Computed values

| Compound | Symmetry | Functional | Result |
|---|---|---|---|
| C₁₀H₁₄AgNO₆S | P2₁, No. 4 | r²SCAN+rVV10 shifted to the HSE06 gap | static index of refraction (electronic only) 1.83; ε∞ 3.36; refractive index at a wavelength of 589 nm 1.92; zero-frequency electronic birefringence Δn(0) 0.167; birefringence (λ = 589 nm) 0.216; Abbe value 11 |
| ordered CsKTe₀.₅Se₀.₅ | Imma, No. 74 | DFT (PBEsol) | modulus of rigidity (Hill average) 5.56 GPa; Hill-averaged Young's modulus 14.80 GPa; ω_max(Γ) of the simulation cell 151.0 cm⁻¹; energy of mixing ΔE_mix (reference states: CsKSe and CsKTe, both in space group P4/nmm) 8.313 meV atom⁻¹; isotropic Poisson ratio (VRH) 0.330; longitudinal wave velocity of the polycrystalline aggregate 2.458 km/s |
| Bi₂SiTe₄ | R-3m, No. 166 | HSE06 hybrid DFT | theoretical Eg (direct) 0.97 eV |
| HfNiPt₂Si₄ | Pm, No. 6 | v2-sregTM | mean density of states in a window of roughly ±0.4 eV centred on EF 0.348 states/eV per atom |